Compound, Symmetry, Method, Remark, Result
GeNb2O7, I4/mcm, r2SCAN+rVV10, -, conventional cell volume 520.0 Å³; number of formula units Z 4
Li2Al2GeP4, I222, r2SCAN meta-GGA, -, cell volume V (18 atoms) 341.5 Å³; volume per atom 18.97 Å³
In6AlP5As2, R3m, PET-OMat-S (machine-learned potential), -, "conventional cell volume (hexagonal axes, 42 atoms) 1111 Å³"
HfCoAs2, P4/nmm, r2SCAN meta-GGA, -, cell volume (Z = 2) 127.6 Å³; volume per atom 15.95 Å³
HfNiCuIn, F-43m, DFT (PBEsol), -, conventional cell volume (16 atoms) 243.8 Å³
Lu4AlNbO10, Cc, SevenNet-l3i5 (machine-learned potential), -, volume of the conventional unit cell 907.4 Å³; number of atoms in the cell 64
Au3Bi, Pmmn, MACE-MPA-0 (machine-learned potential), -, unit cell volume (8 atoms) 172.9 Å³
La2Ru3Al, P63/mmc, r2SCAN meta-GGA, -, cell volume 231.2 Å³; number of atoms in the cell 12
Ir2PtCu, P4/mmm, SevenNet-l3i5 (machine-learned potential), -, volume of the conventional unit cell 56.40 Å³; number of atoms in the cell 4
LiBe2AlS4, Pmn21, r2SCAN meta-GGA, -, cell volume V (16 atoms) 269.4 Å³; volume per atom 16.84 Å³
TiTaAl4, Amm2, PET-OMAD-S (machine-learned potential), -, volume of the conventional unit cell (Z = 2) 187.7 Å³
CdPbTe2, R3m, r2SCAN meta-GGA, -, cell volume V (hexagonal axes) 976.5 Å³; number of atoms in the cell 24
ordered Si0.5Ge0.5, Cm, GFN1-xTB (tight binding), -, unit-cell volume (16 atoms) 369.2 Å³
PdAu3Ga6, P3m1, DFT (PBEsol), -, unit cell volume 182.5 Å³; number of atoms in the cell 10
Al3AsO6, R-3, r2SCAN+rVV10, -, conventional cell volume (hexagonal axes) 625.2 Å³; number of atoms in the cell 60
NiCuAl2, P4/mmm, PET-OMat-S (machine-learned potential), -, unit-cell volume 50.31 Å³; number of formula units Z 1
HgAlTlSnBr4, Cm, PET-MAD-S 1.6 (machine-learned potential), doubtful: it relaxed to a cell whose proportions differ from the given one's by over 8%, unit cell volume 518.2 Å³; number of atoms in the cell 16
CoSi2Al6, P-62m, DFT (PBEsol), -, unit cell volume 135.9 Å³; number of formula units Z 1
RhPt2, Cmcm, r2SCAN+rVV10, -, unit cell volume (12 atoms) 176.4 Å³
KV4O10, Cmcm, HSEsol, -, volume of the conventional unit cell 773.4 Å³; number of atoms in the cell 60
In2Si2O7, C2/m, MACE-MPA-0+D3(BJ) (machine-learned potential), -, unit cell volume (22 atoms) 268.9 Å³
NaCaP, P-62m, PET-OMAD-S+D3(BJ) (machine-learned potential), -, cell volume V 188.9 Å³; number of atoms in the cell 9; volume per atom 20.99 Å³
Cr2Nb2C3Si, P3m1, PET-OMat-S (machine-learned potential), -, unit cell volume 180.4 Å³; number of formula units Z 2
ZnCuSn2P3Sb, P1, r2SCAN meta-GGA, -, volume of the unit cell 189.5 Å³; number of atoms in the cell 8; volume per atom 23.69 Å³